With r2SCAN+rVV10, we obtain for C19H30I2N5Rh [P1] a N 2p orbital occupancy per atom of 3.2, a barycentre of the filled part of the N 2p band referenced to the valence band edge E_v of -5.83 eV, a H 1s orbital occupancy per atom of 0.7, a barycentre of the filled part of the H 1s band referenced to the valence band edge E_v of -5.67 eV, a Rh 4d orbital occupancy per atom of 7.8 and a barycentre of the filled part of the Rh 4d band referenced to the valence band edge E_v of -1.99 eV.